DFT results

Compound	Space group	Theory	Result
Nb6 Ni1 Ru5	No. 12	r²SCAN	mean Bader effective charge QB of Nb 1.06 e; mean Bader effective charge QB of Ni -0.77 e; mean Bader effective charge QB of Ru -1.12 e
Cu5 O4 Rb3	No. 14	r²SCAN	mean Bader effective charge QB of Rb 0.82 e; mean Bader effective charge QB of Cu 0.45 e; mean Bader effective charge QB of O -1.18 e
Al1 Cu1	No. 51	r²SCAN	mean Bader effective charge QB of Cu -1.21 e; mean Bader effective charge QB of Al 1.21 e
SrHfCu10	Pmmm	r²SCAN	mean Bader effective charge QB of Sr 1.33 e; mean Bader effective charge QB of Hf 1.72 e; mean Bader effective charge QB of Cu -0.30 e
Ti2PdIn	P4/mmm	r²SCAN	mean Bader effective charge QB of Ti 1.05 e; mean Bader effective charge QB of Pd -1.50 e; mean Bader effective charge QB of In -0.60 e
Hf2 Mg1 N4 Sc1	No. 74	r²SCAN	mean Bader effective charge QB of Mg 1.72 e; mean Bader effective charge QB of Sc 1.81 e; mean Bader effective charge QB of Hf 2.24 e; mean Bader effective charge QB of N -2.01 e
Bi1 Rh1 Sb1	No. 14	r²SCAN	mean Bader effective charge QB of Rh -0.58 e; mean Bader effective charge QB of Bi 0.27 e; mean Bader effective charge QB of Sb 0.31 e
Ag3 F7 Te1	No. 36	r²SCAN	mean Bader effective charge QB of Ag 0.79 e; mean Bader effective charge QB of Te 2.74 e; mean Bader effective charge QB of F -0.73 e
Ag3 Mg2 Sc2 Zn1	No. 115	r²SCAN	mean Bader effective charge QB of Sc 1.51 e; mean Bader effective charge QB of Mg 1.53 e; mean Bader effective charge QB of Ag -1.59 e; mean Bader effective charge QB of Zn -1.33 e
Cs1 Ga2 I8 Li1	No. 148	r2SCAN+rVV10	mean Bader effective charge QB of Cs 0.85 e; mean Bader effective charge QB of Li 0.91 e; mean Bader effective charge QB of Ga 1.05 e; mean Bader effective charge QB of I -0.48 e
Ni7PdPt3	P1	r²SCAN	mean Bader effective charge QB of Ni 0.26 e; mean Bader effective charge QB of Pd -0.22 e; mean Bader effective charge QB of Pt -0.53 e
Cs2 F7 Pb2 Tl1	No. 12	r²SCAN	mean Bader effective charge QB of Cs 0.90 e; mean Bader effective charge QB of Tl 0.88 e; mean Bader effective charge QB of Pb 1.56 e; mean Bader effective charge QB of F -0.83 e
B1 Ga2 Pt6	No. 225	r²SCAN	mean Bader effective charge QB of Pt -0.40 e; mean Bader effective charge QB of Ga 0.93 e; mean Bader effective charge QB of B 0.57 e
Hf3 Si1	No. 221	r²SCAN	mean Bader effective charge QB of Hf 0.59 e; mean Bader effective charge QB of Si -1.76 e
C1 Ge1 Mn2 Si1 Y2	No. 8	r²SCAN	mean Bader effective charge QB of Y 1.73 e; mean Bader effective charge QB of Mn 0.41 e; mean Bader effective charge QB of Ge -1.31 e; mean Bader effective charge QB of Si -1.16 e; mean Bader effective charge QB of C -1.80 e
tetragonal perovskite BaPbO3	-	r²SCAN	mean Bader effective charge QB of Ba 1.60 e; mean Bader effective charge QB of Pb 2.12 e; mean Bader effective charge QB of O -1.24 e
La2 Ni12 P5	No. 11	r²SCAN	mean Bader effective charge QB of La 1.55 e; mean Bader effective charge QB of Ni 0.01 e; mean Bader effective charge QB of P -0.63 e
Au11 Ga1 Y1	No. 12	r²SCAN	mean Bader effective charge QB of Y 1.96 e; mean Bader effective charge QB of Au -0.25 e; mean Bader effective charge QB of Ga 0.78 e
Al1 In5 Rh6	No. 65	r²SCAN	mean Bader effective charge QB of Rh -0.88 e; mean Bader effective charge QB of In 0.69 e; mean Bader effective charge QB of Al 1.81 e
Ni5 Pd5 Pt2	No. 12	r²SCAN	mean Bader effective charge QB of Ni 0.35 e; mean Bader effective charge QB of Pd -0.15 e; mean Bader effective charge QB of Pt -0.49 e
Ca1 K2 O8 S2	No. 166	r²SCAN	mean Bader effective charge QB of K 0.88 e; mean Bader effective charge QB of Ca 1.71 e; mean Bader effective charge QB of S 4.08 e; mean Bader effective charge QB of O -1.45 e
Ni2 Si1 Y2	No. 15	r²SCAN	mean Bader effective charge QB of Y 1.55 e; mean Bader effective charge QB of Ni -1.09 e; mean Bader effective charge QB of Si -0.92 e
As2 Pd1 Zr6	No. 189	r²SCAN	mean Bader effective charge QB of Zr 1.00 e; mean Bader effective charge QB of Pd -2.22 e; mean Bader effective charge QB of As -1.87 e
Ir1 Si1 Ta1	No. 62	r²SCAN	mean Bader effective charge QB of Ta 1.40 e; mean Bader effective charge QB of Ir -1.84 e; mean Bader effective charge QB of Si 0.45 e
CsSrNp2O7	C2/m	r2SCAN+U	mean Bader effective charge QB of Cs 0.90 e; mean Bader effective charge QB of Sr 1.65 e; mean Bader effective charge QB of Np 2.75 e; mean Bader effective charge QB of O -1.15 e
HfTi4Cu	P4/mmm	r²SCAN	mean Bader effective charge QB of Hf -0.37 e; mean Bader effective charge QB of Cu -1.23 e
F2 La2 O1 Se1	No. 176	r²SCAN	mean Bader effective charge QB of La 2.14 e; mean Bader effective charge QB of O -1.35 e; mean Bader effective charge QB of Se -1.30 e; mean Bader effective charge QB of F -0.82 e
Ba2 Ga2 Zn3	No. 12	r²SCAN	mean Bader effective charge QB of Ba 1.19 e; mean Bader effective charge QB of Zn -0.38 e; mean Bader effective charge QB of Ga -0.62 e
orthorhombic Ga2Se3	Imm2	r2SCAN+rVV10	mean Bader effective charge QB of Ga 1.06 e; mean Bader effective charge QB of Se -0.71 e
Ca1 Cu4 Sc1	No. 216	r²SCAN	mean Bader effective charge QB of Ca 1.27 e; mean Bader effective charge QB of Sc 1.45 e; mean Bader effective charge QB of Cu -0.68 e
Ir2 Sc1 Y2	No. 12	r²SCAN	mean Bader effective charge QB of Y 1.63 e; mean Bader effective charge QB of Sc 1.44 e; mean Bader effective charge QB of Ir -2.35 e
Cl8 Ga2 In1 Rb1	No. 147	r2SCAN+rVV10	mean Bader effective charge QB of Rb 0.90 e; mean Bader effective charge QB of In 0.84 e; mean Bader effective charge QB of Ga 1.64 e; mean Bader effective charge QB of Cl -0.63 e